Calculated properties

Task: estimate the r2SCAN+rVV10 result for cubic SnS₂ (space group Fd3̄m, no. 227).
Answer: conventional cell volume 1110 Å³ and number of formula units Z 16

Task: estimate the PET-OMat-S (machine-learned potential) result for tetragonal Au₇Pt (space group I4/mmm, no. 139).
Answer: conventional cell volume 281.3 Å³, number of atoms in the cell 16 and volume per atom 17.58 Å³

Q: What does PBE give for O3-NaScO₂?
A: The conventional cell volume (hexagonal axes) is 143.5 Å³ and the number of atoms in the cell is 12.

Q: What does r2SCAN give for tetragonal YZrS (space group P4/nmm, no. 129)?
A: The conventional cell volume is 136.2 Å³ and the number of atoms in the cell is 6.

Task: estimate the LDA result for AsNO (space group Cc).
Answer: conventional cell volume (12 atoms) 171.8 Å³

Q: What does PBEsol give for WNi3 (space group P21/m)?
A: The conventional cell volume is 183.9 Å³ and the number of formula units Z is 4.

Task: estimate the r2SCAN result for hexagonal SrCaGa₂Si₂ (space group P6̄m2, no. 187).
Answer: conventional cell volume 136.3 Å³, number of atoms in the cell 6 and volume per atom 22.71 Å³

Q: What does vdW-DF3-opt1 give for tetragonal CuGa₃As₂Se₂ (space group P4̄m2, no. 115)?
A: The conventional cell volume is 178.6 Å³ and the number of atoms in the cell is 8.

Task: estimate the r2SCAN result for BaSr2RhO5 (space group Immm).
Answer: conventional cell volume 271.4 Å³, number of formula units Z 2 and volume per atom 15.08 Å³

Q: What does HSE12s give for tetragonal FeRuPt₄Ni₄ (space group P4mm, no. 99) (remark: doubtful)?
A: The conventional cell volume (10 atoms) is 138.0 Å³.

Q: What does r2SCAN give for RuIr3Ni2Si3 (space group P3m1)?
A: The conventional cell volume is 128.1 Å³ and the number of formula units Z is 1.

Q: What does r2SCAN+rVV10 give for monoclinic Cs₄Sb₂O₅ (space group Cm, no. 8)?
A: The conventional cell volume is 579.9 Å³ and the number of atoms in the cell is 22.